DFT results

compound  space group  system  experiment  functional  remark  result
monoclinic MoTe₂ (001) on top of hexagonal Tm (0001)  -  -  -  r²SCAN+rVV10  -  work of separation 2.32 J/m²; shortest distance across 2.95 Å; contact potential 1.41 eV
LaCoNiAs₂  P4/nmm, No. 129  -  -  r²SCAN  -  electron phonon coupling lambda 0.46; three lowest branches share of lambda 41 %; superconducting temperature 0.59 K; superconducting temperature anisotropic 1.0 K; superconducting temperature by McMillan's formula 0.69 K; superconducting temperature by Allen and Dynes formula 0.70 K
Cu2ZnSi0.917Ge0.083Te4  I-42m  random alloy  -  HSE06  -  theoretical band gap with spin-orbit coupling 0.78 eV; theoretical least direct gap 1.07 eV; theoretical gap bowing 0.62 eV
CsNaPbF₆  P312, No. 149  -  -  HSE06  -  theoretical least direct gap 5.80 eV
tetragonal Nb₃Si₂ (100) on top of cubic RuAl (100)  -  -  -  r²SCAN+rVV10  -  work of separation 6.19 J/m²; shortest distance across 2.29 Å; contact potential -1.00 eV
RbIF₂  R3̄m, No. 166  -  -  r²SCAN  -  electrons per atom (filled shells, Rb 4p) 6.0; band centre from the valence band top (filled shells, Rb 4p) -9.19 eV; electrons per atom (filled shells, I 5p) 4.4; band centre from the valence band top (filled shells, I 5p) -1.27 eV; electrons per atom (filled shells, F 2p) 5.7; band centre from the valence band top (filled shells, F 2p) -3.74 eV
Ca₃Fe₂O₅Cl₂  I4/mmm, No. 139  -  -  r²SCAN  -  Neel temperature 627 K; mean field temperature 1250 K; Curie Weiss temperature -1250 K; magnon bandwidth 141 meV; fastest magnon speed 51 km/s
high-temperature tetragonal La₂NiO₄  -  -  -  r²SCAN+U  -  bulk over shear modulus 2.04; longitudinal sound speed 6.13 km/s; transverse sound speed 3.34 km/s; mean sound speed 3.72 km/s; Debye temperature 465 K; minimum lattice thermal conductivity 1.3 W/(m K)
amorphous silicon barium aluminum oxynitride (Ba/(Si+Ba+Al) = 0.17, Al/(Si+Ba+Al) = 0.09, N/(N+O) = 0.44)  -  -  -  r²SCAN with HSE06's shift  a learned potential made the glass  theoretical Tauc gap 4.764 eV; refractive index at 633 nm 1.755
RbK₅Cl₆  C2/m, No. 12  -  -  r²SCAN+rVV10  -  nearest neighbours (K–Cl) 3.07 Å; nearest neighbours (Rb–Cl) 3.21 Å
Na₂PuCdSb₂  Pmc2₁, No. 26  -  -  r²SCAN+rVV10  -  electrons per atom (filled shells, Pu 6d) 2.2; electrons per atom (filled shells, Pu 5f) 5.7; band centre from the Fermi level (filled shells, Pu 5f) -0.66 eV; electrons per atom (filled shells, Cd 4d) 10; band centre from the Fermi level (filled shells, Cd 4d) -9.83 eV; electrons per atom (filled shells, Sb 5s) 1.6
Mg₄Pd  I4₁/a, No. 88  -  -  r²SCAN  -  absorption of a small sphere in water (400 to 700 nm) 12 μm²/μm³; absorption of a small sphere in water (700 to 1350 nm) 1.7 μm²/μm³
LaAlO3  -  N migration by the interstitial mechanism, rhombohedral, charge -1  -  r²SCAN  this method missed its lab check  migration barrier (in all three dimensions) 1.17 eV
BaRhAl₉  P6₃/mmc, No. 194  -  -  r²SCAN  -  plasma frequency 3.58 eV; rms Fermi velocity 4.80 ×10⁵ m/s; resistivity times mean free path 21.0 ×10⁻¹⁶ Ω m²; lowest plasma frequency 3.58 eV; highest plasma frequency 3.60 eV; resistivity times mean free path along best axis 20.6 ×10⁻¹⁶ Ω m²
ZrTe₃  P2₁/m, No. 11  at 600 K  -  r²SCAN+rVV10  -  cubic forces at classical thermal displacements percent of harmonic 27; four phonon percent of heat carrying phonons scattering 9; tunnelling percent of conductivity 5
Rb2Te5  C2/m  -  -  r²SCAN+rVV10  -  highest phonon frequency 170 cm-1; mean phonon frequency 79 cm-1; Debye temperature of the mean phonon frequency 151 K; widest phonon gap 17 cm-1; zero point energy 14.7 meV/atom; isochoric specific heat at 298 K 0.213 J/(g K)
kesterite Cu₂ZnGeS₄  -  V_Ge  -  r²SCAN with HSE06 band edges  further charges may be stable  unpaired electrons (charge +2) 0.00; unpaired electrons (charge +1) 1; unpaired electrons (charge 0) 0.00; unpaired electrons (charge -2) 2; unpaired electrons (charge -3) 1
Sc2Cu2Zn3  C2/m  -  -  r²SCAN  -  width of hyperbolic range 0.00 eV; mean interband ε2 from 800 to 2500 nm 50
Lu₆WO₁₂  R3̄, No. 148  Cl_O, site 18f at 0.03 0.18 0.89  -  r²SCAN with HSE06 band edges  further charges may be stable  zero phonon line (hole capture at charge 0) 3.51 eV; relaxation energy (hole capture at charge 0) 1.06 eV; mean phonon energy (hole capture at charge 0) 73 meV; lower bound on the Huang Rhys factor (hole capture at charge 0) 14.5; emission peak if radiative (hole capture at charge 0) 2.46 eV
cubic TiRe (111)/rhombohedral MgTiO₃ (0001) interface  -  -  -  r²SCAN+rVV10 with HSE06 band edges  this method failed a lab check: a barrier's change between two metals on one substrate  electron barrier 0.98 eV; hole barrier 4.28 eV
B2 MnPd  -  +1.2% biaxial strain in the (001) plane  unstrained MnPd (CuAuI type, P4/mmm): ordered moment = 4.4 μB (for Mn, 298 K, neutron diffraction)  WC  not the ground state  density of states within about 0.2 eV of the Fermi level 0.525 states/eV per atom; mean Fermi velocity 5.239 10⁵ m/s; spin polarisation near the Fermi level -50.86 %; largest spin moment on one atom 3.783 μB; magnetocrystalline anisotropy (positive for an easy axis) 0.049 meV/atom; magnetocrystalline anisotropy per volume (positive for an easy axis) 0.542 MJ/m³
RbRh(SO₄)₂  C2/m, No. 12  -  -  r²SCAN  -  energy above hull 0.0 meV/atom; cohesive energy 4.39 eV/atom; density 3.72 g/cm³
rhombohedral Zr₃O (0001) on top of cubic Mg₃NF₃ (100)  -  -  -  r²SCAN+rVV10  this method failed a lab check: work of separation  work of separation 1.65 J/m²
Na₂PtIn  P6₃/mmc, No. 194  -  -  r²SCAN  -  formation energy -0.38 eV/atom